r²SCAN+rVV10 gives C<sub>18</sub>H<sub>12</sub>B<sub>2</sub>O<sub>4</sub> [P2<sub>1</sub>2<sub>1</sub>2] an energy above hull (E<sub>hull</sub>) of 252 meV atom⁻¹, an atomization energy per atom of 5.59 eV atom⁻¹ and a density ρ of 1.50 g/cm3. r²SCAN gives Cs2 K2 O6 Pu1 [C2/m] an energy above hull (E<sub>hull</sub>) of 105 meV atom⁻¹, an atomization energy per atom of 4.10 eV atom⁻¹, a density ρ of 4.72 g/cm3 and a formation enthalpy with spin-orbit coupling of -2.052 eV atom⁻¹. r²SCAN+rVV10 predicts that C<sub>15</sub>H<sub>11</sub>BrF<sub>3</sub>NO<sub>2</sub>S [P2<sub>1</sub>] has an energy above hull (E<sub>hull</sub>) of 357 meV atom⁻¹, an atomization energy per atom of 4.93 eV atom⁻¹ and a density ρ of 1.80 g/cm3. r²SCAN gives H3 O3 Yb1 [R-3] an energy above hull (E<sub>hull</sub>) of 0.0 meV atom⁻¹, an atomization energy per atom of 4.44 eV atom⁻¹, a density ρ of 5.40 g/cm3 and a formation enthalpy with spin-orbit coupling of -1.948 eV atom⁻¹. As measured, H3 O3 Yb1 (phase not stated) has a density of 6.33 g/cm³ (single crystal, pycnometer).